formula & symmetry & system & theory & work function [eV] \\
\hline
(001)-oriented Ca$_2$Ni$_3$ surface & Cmce & terminated by Ca over 2 Ni & r2SCAN & 2.4 \\
(10$\bar{1}$0)-oriented Y$_3$RuGa$_3$Ge$_2$ surface & P$\bar{6}$2m & 6.0 Å thick layer & PBEsol & 3.4 \\
(110)-oriented La$_2$RuPd surface & Fm$\bar{3}$m & 7.5 Å thick layer & r2SCAN+SOC & 3.2 \\
ErCrCoSi2 & P4/nmm & (201) surface & r2SCAN & 3.8 \\
(101)-oriented TiMoB$_3$ surface & Cmcm & - & r2SCAN & 4.5 \\
(001)-oriented Y$_6$PtSe$_2$S$_3$ surface & C2/m & terminated by Se over Y & r2SCAN & 3.6 \\
(011)-oriented La$_5$Sb$_4$Br surface & Immm & - & r2SCAN+rVV10 & 2.9 \\
(001)-oriented CaMnFeP$_2$ surface & I$\bar{4}$m2 & terminated by P over MnFe & r2SCAN & 5.7 \\
CaCrNiAs2 & I-4m2 & (103) surface, ending in Ni over As & r2SCAN & 4.1 \\
Cu8O7 & Cm & (001) surface, ending in 2 O over 3 Cu & r2SCAN & 5.3 \\
TiSi & Cmcm & (001) surface, ending in TiSi over TiSi & r2SCAN & 4.0 \\
(100)-oriented Ag$_3$FeF$_8$ surface & P1 & terminated by F over 3 F & r2SCAN & 8.1 \\
(010)-oriented MnCoB$_3$ surface & Cmcm & terminated by Co over B & r2SCAN & 5.0 \\
(010)-oriented Ti$_2$NbSi$_6$ surface & C222 & terminated by Nb over 2 Si & r2SCAN & 3.5 \\
ThSi2 & P6/mmm & (11-20) surface, 12.3 Å film & HISS & 3.7 \\
(110)-oriented ZrNbN surface & P4/nmm & - & PBEsol & 3.7 \\